| compound | symmetry | theory | remark | result |
|---|---|---|---|---|
| Ba2V3O9 | P21 | HSE06 | without scattering by spins | aa component of the lattice thermal conductivity tensor at 300 K (phonon Boltzmann equation, DFT-HSE06) 0.66 W/m-K; lattice contribution to the thermal conductivity along b at 300 K (Boltzmann transport, HSE06 hybrid functional) 1.03 W/m-K; κL along c at 300 K (HSE06, phonon BTE) 0.88 W/m-K; HSE06-BTE average κ_lat at 300 K with no isotope scattering 0.85 W/m-K; κph at 300 K along the most thermally conductive direction, from the BTE at the HSE06 level 1.03 W/m-K |
| Bi2GeO5 | Cmc21 | HSE06 | - | aa component of the lattice thermal conductivity tensor at 300 K (phonon Boltzmann equation, DFT-HSE06) 1.05 W/m-K; lattice contribution to the thermal conductivity along b at 300 K (Boltzmann transport, HSE06 hybrid functional) 1.23 W/m-K; κL along c at 300 K (HSE06, phonon BTE) 1.69 W/m-K; MFP below which phonons contribute 50% of κ_lat at 300 K (HSE06, BTE) 3.3 nm; HSE06-BTE average κ_lat at 300 K with no isotope scattering 1.33 W/m-K; fractional four-phonon scattering rate Γ4/Γ_tot of heat-carrying phonons at 300 K from the HSE06 Boltzmann transport equation (BTE) 20.5 % |